First-principles data

Within DFT (r2SCAN), La6ScZn5 (Cmmm) is found to have a resistivity–mean free path product along the worst axis of 28.3 ×10⁻¹⁶ Ω m².
Nb4Ru5Ir (P-1) was studied in DFT (r2SCAN), where its resistivity–mean free path product along the worst axis equals 18.6 ×10⁻¹⁶ Ω m².
Within DFT (r2SCAN), Mn3Pt (P-4m2) is found to have a resistivity–mean free path product along the worst axis of 15.3 ×10⁻¹⁶ Ω m².
Within r2SCAN+rVV10, Mn3TeS8 (R-3m) is found to have a resistivity–mean free path product along the worst axis of 83.8 ×10⁻¹⁶ Ω m² and a transport spin polarization Pt of 100 %.
Within DFT (r2SCAN), Sr5Pt2Ga5 (C2/m) is found to have a resistivity–mean free path product along the worst axis of 30.0 ×10⁻¹⁶ Ω m².
Within DFT (r2SCAN), Hf5Ru6Sb (Immm) is found to have a resistivity–mean free path product along the worst axis of 34.8 ×10⁻¹⁶ Ω m².
V2IrN (R-3m) was studied in DFT (r2SCAN), where its resistivity–mean free path product along the worst axis equals 16.7 ×10⁻¹⁶ Ω m².
Within DFT (r2SCAN), Y4Ga3Si (Pmm2) is found to have a resistivity–mean free path product along the worst axis of 49.2 ×10⁻¹⁶ Ω m² and a transport spin polarization Pt of 42 %.
Within DFT (r2SCAN), ScMgZr2O (P4/mmm) is found to have a resistivity–mean free path product along the worst axis of 20.4 ×10⁻¹⁶ Ω m².
Ba5SnGe2 (I4/mcm) was studied in DFT (r2SCAN), where its resistivity–mean free path product along the worst axis equals 499 ×10⁻¹⁶ Ω m².
Within DFT (r2SCAN), Nb4Au2CN (P-3m1) is found to have a resistivity–mean free path product along the worst axis of 19.1 ×10⁻¹⁶ Ω m².
Within DFT (r2SCAN), Zr5Ru4Ga (P4/mmm) is found to have a resistivity–mean free path product along the worst axis of 25.0 ×10⁻¹⁶ Ω m².